MgCu4In in F-43m by DFT-r2SCAN -> dω/dP of the highest-frequency phonon 6.0 cm-1/GPa, Grüneisen parameter of the highest-frequency mode 2.21, minimum phonon Gruneisen parameter with a low-frequency cutoff of 50 cm-1 0.9, K0 113 GPa
rutile molybdenum dioxide by r2SCAN+U -> dω/dP of the highest-frequency phonon 5.7 cm-1/GPa, Grüneisen parameter of the highest-frequency mode 2.43, minimum phonon Gruneisen parameter with a low-frequency cutoff of 50 cm-1 -4.6, K0 242 GPa
HfSiS in P4/nmm by DFT-r2SCAN -> dω/dP of the highest-frequency phonon 5.4 cm-1/GPa, Grüneisen parameter of the highest-frequency mode 2.10, minimum phonon Gruneisen parameter with a low-frequency cutoff of 50 cm-1 0.81, K0 140 GPa
hexagonal La3MnGaS7 in No. 173 by DFT-r2SCAN -> dω/dP of the highest-frequency phonon 7.7 cm-1/GPa, Grüneisen parameter of the highest-frequency mode 1.19, minimum phonon Gruneisen parameter with a low-frequency cutoff of 50 cm-1 0.41, K0 59 GPa
Ba6Mg23 in Fm-3m by DFT-r2SCAN -> dω/dP of the highest-frequency phonon 14.3 cm-1/GPa, Grüneisen parameter of the highest-frequency mode 1.47, minimum phonon Gruneisen parameter with a low-frequency cutoff of 50 cm-1 0.8, K0 26 GPa
wurtzite MgTe in P63mc by r2SCAN+rVV10 -> dω/dP of the highest-frequency phonon 8.5 cm-1/GPa, Grüneisen parameter of the highest-frequency mode 1.22, minimum phonon Gruneisen parameter with a low-frequency cutoff of 50 cm-1 0.8, K0 39 GPa
orthorhombic BaRu2Xe5F22 in No. 69 by DFT-r2SCAN -> dω/dP of the highest-frequency phonon 2.5 cm-1/GPa, Grüneisen parameter of the highest-frequency mode 0.07, minimum phonon Gruneisen parameter with a low-frequency cutoff of 50 cm-1 -0.01, K0 18 GPa
monoclinic Ag3BiCd2O6 in No. 12 by DFT-r2SCAN -> dω/dP of the highest-frequency phonon 7.2 cm-1/GPa, Grüneisen parameter of the highest-frequency mode 1.20, minimum phonon Gruneisen parameter with a low-frequency cutoff of 50 cm-1 -1.2, K0 97 GPa
tetragonal zinc tetracyanonickelate (ZnNi(CN)4) in No. 132 by DFT-r2SCAN -> dω/dP of the highest-frequency phonon 11.8 cm-1/GPa, Grüneisen parameter of the highest-frequency mode 0.20, K0 39 GPa
LiSrFeF6 in P21/c by r2SCAN+U -> dω/dP of the highest-frequency phonon 7.1 cm-1/GPa, Grüneisen parameter of the highest-frequency mode 0.68, minimum phonon Gruneisen parameter with a low-frequency cutoff of 50 cm-1 -0.1, K0 57 GPa
orthorhombic yttrium oxyfluoride (YOF) in No. 62 by DFT-r2SCAN -> dω/dP of the highest-frequency phonon 3.9 cm-1/GPa, Grüneisen parameter of the highest-frequency mode 0.86, minimum phonon Gruneisen parameter with a low-frequency cutoff of 50 cm-1 -4.0, K0 129 GPa
NiAs-type CoSe in P63/mmc by DFT-r2SCAN -> dω/dP of the highest-frequency phonon 3.8 cm-1/GPa, Grüneisen parameter of the highest-frequency mode 1.73, minimum phonon Gruneisen parameter with a low-frequency cutoff of 50 cm-1 1.4, K0 98 GPa